First-principles data

ErNi₂B₂C in I4/mmm, #139
functional: MACE-MPA-0 (machine-learned potential)
cell volume (12 atoms): 128.7 Å³

CrNi4 in I4/m
functional: HSE06 hybrid DFT
cell volume V (Z = 2): 104.3 Å³

Co₂BiSbO₆ in R3̄, #148
functional: r2SCAN meta-GGA
unit-cell volume (hexagonal axes, 30 atoms): 393.2 Å³

ZrNbN₂ in R3̄m, #166
functional: PET-OMat-S (machine-learned potential)
unit cell volume (hexagonal axes, 12 atoms): 138.5 Å³

W2IrNi in P4/mmm
functional: r2SCAN meta-GGA
volume of the unit cell (Z = 1): 56.17 Å³
volume per atom: 14.04 Å³

RbGdSeS in P2/m, #10
functional: GGA-PBEsol
unit-cell volume (Z = 2): 229.4 Å³

AgSe₃S₆ in C2, #5
functional: GGA-PBE
cell volume V: 1325 Å³
number of formula units Z: 4

Mg4Mo2O9 in C2/c
functional: r²SCAN+U
volume of the unit cell: 638.4 Å³
number of formula units Z: 4

chalcopyrite lithium indium ditelluride
functional: r2SCAN meta-GGA
volume of the unit cell: 534.2 Å³
number of atoms in the cell: 16

Cu₂CrSnSe₄ in I4̄2m, #121
functional: r2SCAN meta-GGA
cell volume V: 376.4 Å³
number of formula units Z: 2

SrNi₂Zn₂ in I4/mmm, #139
functional: r2SCAN meta-GGA
unit cell volume: 175.0 Å³
number of atoms in the cell: 10

In2Te3 in Imm2
functional: GGA-PBE
unit cell volume: 382.3 Å³
number of formula units Z: 2